Within r2SCAN, Sr2LuNbO6 (P21/c) is found to have a shear modulus of 84.0 GPa, a Young's modulus of 213 GPa, a Poisson ratio of 0.27, a density of 6.50 g/cm³, a hydrostatic bulk modulus of 154 GPa and a universal anisotropy index of 0.07.
MnSbTe2I (C2/m) was studied in r2SCAN+rVV10, where its electrons per atom (filled shells, Mn 3d) equals 5.4, its band centre from the valence band top (filled shells, Mn 3d) equals -3.18 eV, its electrons per atom (filled shells, Sb 5s) equals 1.9, its band centre from the valence band top (filled shells, Sb 5s) equals -8.83 eV, its electrons per atom (filled shells, Sb 5p) equals 2.7 and its electrons per atom (filled shells, Te 5s) equals 1.9.
LiSr2Ge3 (Fmmm) was studied in r2SCAN, where its elastic constant (C11) equals 106 GPa, its elastic constant (C12) equals 15.2 GPa, its elastic constant (C13) equals 25.9 GPa, its elastic constant (C22) equals 75.9 GPa, its elastic constant (C23) equals 14.4 GPa and its elastic constant (C33) equals 111 GPa.
Within HSE06+D3, MnTiTe2 (Pbcn) is found to have a density of 6.46 g/cm³.
amorphous Si95Sc5 oxynitride with 12% N was studied in HSE06 (remark: a learned potential made the glass), where its computed gap with tail states equals 5.337 eV.
La2CoNi2 (Immm) was studied in r2SCAN (remark: metallic, and in good metals electrons carry most of the heat), where its bulk over shear modulus equals 5.31, its longitudinal sound speed equals 3.40 km/s, its transverse sound speed equals 1.32 km/s, its mean sound speed equals 1.50 km/s, its Debye temperature equals 165 K and its minimum lattice thermal conductivity equals 0.46 W/(m K).
Within r2SCAN, substitutional Na on the In site (11-fold site) in Ni2In3 (P-3m1) (1 in 27) is found to have a substitution energy of 1.09 eV.
CsNaLa2O4 (P-6m2) was studied in MS-PBEl, where its formation energy equals -2.57 eV per atom.
Within r2SCAN with spin–orbit coupling, holes in MgHfPd2Bi2 (I-42d) (remark: The undoped crystal's own electrons and holes change the coefficient by 10 μV/K or more up to 10¹⁹ per cm³ at 300 K, up to 10²⁰ at 600 K and up to 10²⁰ at 900 K, and the second set's often at heavier doping and lower temperature too. Those values hang on the overlap, and on giving electrons and holes the same relaxation time. HSE06 gives these bands no gap) is found to have a highest power factor over relaxation time (with a coefficient of at least 100 microvolt per K, 600 K) of 13 ×10¹⁰ W/(m K² s) and a highest power factor over relaxation time (with a coefficient of at least 100 microvolt per K, 900 K) of 32 ×10¹⁰ W/(m K² s).
Within r2SCAN+rVV10, melt-quenched amorphous SiMgLaOxNy (Si:Mg:La = 53:39:8, O:N = 85:15) (remark: a learned potential made the glass) is found to have a mean Born charge (La) of 3.91 e, a mean Born charge (Mg) of 2.07 e, a mean Born charge (N) of -2.14 e, a mean Born charge (O) of -1.82 e and a mean Born charge (Si) of 3.07 e.
Within r2SCAN, CuZn2Ga8 (C2/m) is found to have a nearest neighbours (Cu–Ga) of 2.50 Å, a nearest neighbours (Zn–Zn) of 2.53 Å and a nearest neighbours (Zn–Ga) of 2.57 Å.
ZrTiAuN (Cmcm) was studied in r2SCAN, where its states at the Fermi level per eV per atom of its element (Zr 4d) equals 0.50, its states at the Fermi level per eV per atom of its element (Ti 3d) equals 0.44, its states at the Fermi level per eV per atom of its element (Au 5d) equals 0.046 and its states at the Fermi level per eV per atom of its element (N 2p) equals 0.040.
Within PBEsol, In2AlGaAs2Sb2 (Pm) (+1.5% biaxial strain in the (001) plane) is found to have a lowest optical phonon at the zone centre (negative if imaginary) of 41.33 cm⁻¹.
Within HSE06, a C-on-Si antisite defect next to the C self-interstitial in 4H-SiC is found to have a transition level above valence band (+2/+1) of 1.16 eV, a transition level below conduction band (+2/+1) of 1.98 eV, a transition level above valence band (+1/0) of 1.61 eV, a transition level below conduction band (+1/0) of 1.53 eV, a transition level above valence band (0/-1) of 2.68 eV and a transition level below conduction band (0/-1) of 0.46 eV.
C4H9Cl2F3O3PTeSb (P21/c) was studied in rVV10, where its bulk modulus equals 16 GPa.
Within r2SCAN, Pt4AgZn5 (P4/mmm) is found to have a states at the Fermi level of 0.22 per eV per atom.